Calculated properties

Formula & Space group & Theory & Result \\
\hline
BiSbTe3 & R3m & rev-vdW-DF2 & unit cell volume (hexagonal axes, Z = 3) 507.4 Å³ \\
theta-TaN & - & MS2 & conventional cell volume 21.38 Å³; number of atoms in the cell 2 \\
Sr₃PuO₆ & R-3 & r2SCAN+U & cell volume (hexagonal axes, Z = 6) 1038 Å³; volume per atom 17.30 Å³ \\
Sc₂Pt₃Zn & P-3m1 & SG4 & unit cell volume (6 atoms) 97.16 Å³; volume per atom 16.19 Å³ \\
TiNiSi₂ & P4/nmm & r²SCAN & cell volume (8 atoms) 105.9 Å³ \\
AuPdCo₆In₄ & P3m1 & r²SCAN & volume of the unit cell 182.4 Å³; number of formula units Z 1 \\
FrK2AgAu2Sb2 & C2/m & PBEsol & volume of the conventional unit cell 502.0 Å³; number of formula units Z 2; volume per atom 31.38 Å³ \\
spinel Co₃O₄ & - & PET-MAD-S 1.6 (machine-learned potential) & conventional cell volume (Z = 8) 504.5 Å³ \\
PuCl₄ & Cmmm & r2SCAN+rVV10 & cell volume (Z = 2) 285.0 Å³ \\
WRuNi₂Ge₂ & P4mm & HISS & volume of the conventional unit cell 78.91 Å³; number of formula units Z 1 \\
HgZn₄Se₃Te₂ & R3m & PET-MAD-S 1.6 (machine-learned potential) & unit cell volume (hexagonal axes) 784.9 Å³; number of atoms in the cell 30 \\
KLaZr2O6 & P4/mmm & r²SCAN & unit cell volume (Z = 1) 141.2 Å³ \\
CuSnSb & F-43m & PET-OMAD-S (machine-learned potential) & volume of the conventional unit cell 269.9 Å³; number of formula units Z 4 \\
Ba2Au & P-3m1 & LDA & unit cell volume (Z = 1) 133.9 Å³; volume per atom 44.65 Å³ \\
Rb4Zr3Te16 & C2/c & r2SCAN+rVV10 & unit cell volume 3304 Å³; number of atoms in the cell 92 \\
Al₂Ge & P-3m1 & r2SCAN+D3(BJ) & unit cell volume (Z = 1) 56.61 Å³ \\